Simulation summary

With DFT-r2SCAN, we obtain for tetragonal InZn3Ti4 in P4/mmm an electrons per atom (filled shells, In 5p) of 3.0 and a band centre from the Fermi level (filled shells, In 5p) of -2.86 eV.
With DFT-PBEsol, we obtain for tetragonal HgCuZr2 in P4/mmm a density of 10.00 g/cm³, a mean distance to the nearest neighbour of 2.862 Å, a lattice constant a of 3.040 Å, a lattice constant c of 8.021 Å and a mean distance from the Cu site to its 8 nearest neighbours of 2.803 Å.
With DFT-r2SCAN, we obtain for tetragonal Au2ScLa in P4/mmm a field gradient Vzz (La) of -16.7 ×10²¹ V/m², a field gradient's asymmetry (La) of 0.00, a quadrupole coupling size (La) of 83.0 MHz, a highest NQR line (La) of 17.8 MHz, a field gradient Vzz (Sc) of 2.00 ×10²¹ V/m² and a field gradient's asymmetry (Sc) of 0.00.
Calculations on Pd9AgSb2 in P4/mmm with DFT-r2SCAN yield a mean interband ε2 from 800 to 2500 nm of 58.
With DFT-r2SCAN, we obtain for orthorhombic Ir2Ru3W3 in Pmmm a states at the Fermi level of 0.64 per eV per atom.
Calculations on the orthorhombic LiB3O5(100)/tetragonal CuGaS2(110) heterointerface with r2SCAN+rVV10 with HSE06 band edges yield a valence offset (film less substrate) of -4.16 eV and a conduction offset (film less substrate) of 2.07 eV.
With r2SCAN with HSE06 band edges, we obtain for a Ta2Si/ZnO(10-10) Schottky junction (remark: this method failed its lab check) an electron barrier of -0.32 eV and a hole barrier of 2.82 eV.
Calculations on monoclinic Sb6CrP2O16 in C2 with PBE+U yield a volume of 14 Å³/atom.
With DFT-r2SCAN, we obtain for trigonal IrGaCaO6 in P-31c (at 300 K) a lattice thermal conductivity (a) of 4.9 W/(m K), a lattice thermal conductivity (b) of 4.9 W/(m K) and a lattice thermal conductivity (c) of 2.9 W/(m K).
Calculations on tetragonal Ga2PdCo in P4/mmm with DFT-r2SCAN yield an elastic constant (C11) of 220 GPa, an elastic constant (C12) of 142 GPa, an elastic constant (C13) of 139 GPa, an elastic constant (C33) of 226 GPa, an elastic constant (C44) of 75.8 GPa and an elastic constant (C66) of 84.4 GPa.
With DFT-r2SCAN, we obtain for the (114) surface of Cu3FeS4 in I-42m a surface energy of 0.6 J/m2.
With DFT-r2SCAN, we obtain for TaAl2 in I41/amd a shear modulus of 90 GPa and a Young's modulus of 224 GPa.
With r2SCAN+rVV10, we obtain for BaUS3 in Pnma a mean Bader basin volume (Ba) of 27.4 Å³, a mean Bader basin volume (U) of 19.4 Å³ and a mean Bader basin volume (S) of 31.2 Å³.
With r2SCAN+rVV10, we obtain for Cs4RhO4 in I4/m a calculated least direct gap of 1.21 eV.
With r2SCAN+rVV10, we obtain for triclinic Zn2CuF8 in P-1 a distance to the next valence band of its spin of 0.04 eV.
Calculations on tetragonal MnBe3Se4 in I-42m with DFT-r2SCAN yield a bulk modulus of 71 GPa.
Calculations on monoclinic BaSe2F10 in C2/c with r2SCAN + SOC yield a valence spin splitting of 0.00 meV, a valence spin splitting coefficient α of 0.00 eV Å, a conduction spin splitting of 0.00 meV and a conduction spin splitting coefficient α of 0.00 eV Å.
Calculations on rhombohedral BiAgTe2 in R-3m with DFT-r2SCAN (remark: only rough, in a semimetal) yield a ratio of the second-greatest to the greatest of the three principal plasma energies of 0.94.
With r2SCAN + SOC, we obtain for tetragonal InZn2AgS4 in I-42m a undoped Seebeck coefficient with scattering by density of states (900 K) of -816 μV/K.
With DFT-PBEsol, we obtain for rhombohedral GaW2C in R3m (-1.2% biaxial strain in the (0001) plane) a density of states within about 0.2 eV of the Fermi level of 0.612 states/eV per atom, a mean Fermi velocity of 4.086 10⁵ m/s, an energy relative to the unstrained cell of 2.282 meV/atom and a mean in-plane stress, positive in tension of -1.838 GPa.
Calculations on hexagonal RhBa3C3N3 in P63/m with HSEsol yield a calculated band gap of 1.0 eV.
With r2SCAN+rVV10, we obtain for kesterite-type SnCdCu2S4 a shear modulus of 25 GPa and a Young's modulus of 68 GPa.
Calculations on tetragonal ZrGeSb in P4/nmm with r2SCAN+SOC yield a calculated band gap of 0.0 eV.
Calculations on C16H20S2 in P-1 (at 1 GPa) with r2SCAN+D3(BJ) yield a volume of 8 Å³/atom.